{"formula": "Bi2(SeO3)3", "sg": "P21/c", "xc": "HSE", "calculated energy band gap [eV]": 4.78}
{"formula": "Ca4SbAsO", "sg": "I4mm", "case": "hole carriers", "xc": "HSE06 with spin–orbit coupling", "maximum power factor divided by relaxation time at room temperature [×10¹⁰ W/(m K² s)]": 5.1, "maximum power factor divided by relaxation time at 600 K [×10¹⁰ W/(m K² s)]": 16, "maximum power factor divided by relaxation time at 900 K [×10¹⁰ W/(m K² s)]": 29}
{"formula": "CaZrO3(100) (Pnma)/Rh(100) (Fm-3m) interface", "xc": "r2SCAN+rVV10", "remark": "this method missed its lab check", "out-of-plane static ε_r of the film": 27.9}
{"formula": "LiCaMnF6", "sg": "C2/c", "xc": "HSE", "maximum absolute local magnetic moment on Mn (atomic-sphere integration) [μ_B]": 3.27}
{"formula": "LiNb6Cl19", "sg": "Pmma", "xc": "r2SCAN with spin–orbit coupling", "VB spin splitting [meV]": 0.00, "linear-in-k valence-band spin-splitting parameter [eV Å]": 0.00, "conduction-band spin splitting [meV]": 0.00, "conduction-band spin-splitting coefficient α [eV Å]": 0.00}
{"formula": "CsPbBiCl6", "sg": "P312", "xc": "GGA-PBEsol", "average ε_∞": 3.107, "long-wavelength refractive index n_∞ averaged over polarisation directions": 1.763, "n_e − n_o": -0.183}
{"formula": "Magnéli phase V5O9", "xc": "HSE", "calculated E_g (direct) [eV]": 1.00, "measured": "band gap 0.2 eV"}
{"formula": "Cd2Sn2As3P", "sg": "C2", "xc": "r2SCAN+rVV10 shifted to the HSE06 gap", "index of refraction at 589 nm for light polarized 12° from the c-axis": 4.28, "real part of the refractive index for E ∥ b at 589 nm": 4.29, "n(589 nm) at 15° from the a axis": 4.41}
{"formula": "Cs2NaMnF6", "sg": "I4/mmm", "xc": "r2SCAN+U", "average spin moment per Mn atom including induced moments [μ_B]": 4}
{"formula": "LaIrAl11", "sg": "C2/m", "xc": "r²SCAN", "remark": "metallic, and in good metals electrons carry most of the heat", "Pugh's ductility index (B/G)": 2.00, "longitudinal sound velocity [km/s]": 5.89, "transverse speed of sound [km/s]": 3.23, "average elastic wave velocity v_m [km/s]": 3.60, "Debye temperature T_D [K]": 416, "minimum phonon thermal conductivity [W/mK]": 1.0}
{"formula": "Ba4Bi2O9(10-2) slab", "sg": "P-1", "case": "O-terminated, with 2 O beneath, from the bulk band edges", "xc": "r²SCAN", "surface ionization energy [eV]": 4.53}
{"formula": "GaAlN2", "sg": "R3m", "xc": "DFT-LDA", "hole effective mass (harmonic mean over directions) [m₀]": 0.590}
{"formula": "Y3Mg3Ir2Cu", "sg": "P-62m", "xc": "r²SCAN", "zz component of the Y electric-field-gradient tensor in its principal axis system [×10²¹ V/m²]": 5.27, "η of the EFG at Y": 0.58, "zz component of the Mg electric-field-gradient tensor in its principal axis system [×10²¹ V/m²]": -0.63, "η of the EFG at Mg": 0.31, "magnitude of the Mg quadrupole coupling constant [MHz]": 3.05, "max. NQR freq. (Mg) [MHz]": 0.899}
{"formula": "VZn2Al", "sg": "P4/mmm", "case": "treated as non-magnetic", "xc": "r²SCAN", "ρ [g/cm3]": 6.31, "atomization energy per atom [eV/atom]": 3.00, "electronic density of states at the Fermi level N(E_F) [per eV per atom]": 0.283}
{"formula": "K4AuBr2Cl", "sg": "P2/m", "xc": "r²SCAN", "electron effective mass [m₀]": 0.67}
{"formula": "BaTaSbO6", "sg": "P-31c", "xc": "r²SCAN", "Pugh's ductility index (B/G)": 2.35, "longitudinal sound velocity [km/s]": 4.86, "transverse speed of sound [km/s]": 2.53, "average elastic wave velocity v_m [km/s]": 2.83, "Debye temperature T_D [K]": 336, "minimum phonon thermal conductivity [W/mK]": 0.88}